Calculated properties

crystal, symmetry, case, functional, r2SCAN molecular adsorption energy of CH4 [eV]
Hf2CN, "R-3m, rhombohedral", (10-14) slab, r2SCAN, -0.13
Ca2Zn3Ga, "Cm, monoclinic", (001) slab, r2SCAN, -0.16